Formula  Space group  Method  Remark  Result
FeSbS  P21/c  r2SCAN+rVV10  -  cell volume V 195.4 Å³; number of atoms in the cell 12
hcp Ni  P63/mmc  SOGGA  -  cell volume V (2 atoms) 20.65 Å³
Ta2WNbMo2C3N3  Cm  DFT (r2SCAN)  -  cell volume V 251.4 Å³; number of atoms in the cell 24
Cd2Mg2S3Se  Pmm2  r2SCAN+D4  -  cell volume V 196.5 Å³; number of atoms in the cell 8; volume per atom 24.56 Å³
tetragonal CoFe3Mn  I4mm  SevenNet-l3i5 (machine-learned potential)  doubtful: it relaxed to a cell whose proportions differ from the given one's by over 8%  cell volume V (Z = 2) 116.1 Å³
YTaRu2  Fm-3m  DFT (r2SCAN)  -  cell volume V 276.0 Å³; number of formula units Z 4
cubic carbon monoxide  F-43m  rev-vdW-DF2  -  cell volume V (Z = 4) 82.06 Å³; volume per atom 10.26 Å³
Li2CdSnTeSe3  Cm  HISS  -  cell volume V (Z = 2) 437.4 Å³; volume per atom 27.34 Å³
GaAlPSb  P3m1  PET-OMat-S (machine-learned potential)  -  cell volume V 102.0 Å³; number of atoms in the cell 4
cubic Rh6Ti2B  Fm-3m  HISS  -  cell volume V (36 atoms) 468.9 Å³; volume per atom 13.02 Å³
CuMnFeSe3  C222  DFT (r2SCAN)  -  cell volume V (Z = 4) 543.4 Å³; volume per atom 22.64 Å³
Ti2CoAl2  P-1  SevenNet-l3i5 (machine-learned potential)  -  cell volume V (5 atoms) 72.82 Å³
Ti2Ru3AgAl2  P4/mmm  hybrid DFT (HSE06)  -  cell volume V (Z = 1) 115.0 Å³; volume per atom 14.38 Å³
AuNi2Si  I4/mcm  MACE-MPA-0 (machine-learned potential)  -  cell volume V (Z = 4) 206.8 Å³; volume per atom 12.92 Å³
tetragonal lithium aluminum selenide  I-42d  DFT (LDA)  -  cell volume V 354.6 Å³; number of atoms in the cell 16; volume per atom 22.16 Å³
monoclinic Nb2Sb3S4  Pm  r2SCAN+D4  -  cell volume V 1248 Å³; number of atoms in the cell 54; volume per atom 23.12 Å³
monoclinic Zn2Ge2P3Sb  C2  DFT (r2SCAN)  -  cell volume V 348.8 Å³; number of formula units Z 2
hexagonal cesium cobalt trichloride  P63/mmc  r2SCAN+U  -  cell volume V 276.4 Å³; number of atoms in the cell 10
hexagonal Ni3Zr2Si  P63/mmc  DFT (r2SCAN)  -  cell volume V (Z = 2) 167.8 Å³
cubic Al2PdLi  Fm-3m  DFT (PBE)  -  cell volume V 227.5 Å³; number of formula units Z 4
tetragonal Ga3RhSr  I4mm  hybrid DFT (HSE06)  -  cell volume V (Z = 2) 204.3 Å³
rhombohedral Ni17Sr2  R-3m  DFT (r2SCAN)  -  cell volume V (hexagonal axes) 732.4 Å³; number of formula units Z 3
monoclinic MnCr2NbO8  Cm  SevenNet-l3i5 (machine-learned potential)  -  cell volume V 299.4 Å³; number of atoms in the cell 24
cubic RuMoWTa  F-43m  DFT (r2SCAN)  -  cell volume V (16 atoms) 250.6 Å³
triclinic ZnAg2SiSe3S  P1  DFT (PBEsol)  -  cell volume V (Z = 1) 179.2 Å³
orthorhombic Nb3TaO8F4  Pmm2  hybrid DFT (HSE06)  -  cell volume V 240.8 Å³; number of atoms in the cell 16
TiW4  R-3m  PET-OMat-S (machine-learned potential)  -  cell volume V (hexagonal axes) 241.1 Å³; number of atoms in the cell 15; volume per atom 16.08 Å³
monoclinic Rh6FeB3  Cm  DFT (r2SCAN)  -  cell volume V (40 atoms) 456.4 Å³
trigonal In3PAsSb  P3m1  DFT (PBEsol)  -  cell volume V (Z = 1) 175.9 Å³
tetragonal K4H3F  I4/mmm  DFT (PBEsol)  -  cell volume V (Z = 2) 334.4 Å³
monoclinic Si2GeN4  P21/m  MACE-MPA-0 (machine-learned potential)  -  cell volume V (Z = 2) 157.5 Å³; volume per atom 11.25 Å³
cubic AuNi4Hf  F-43m  TM  -  cell volume V (Z = 4) 304.4 Å³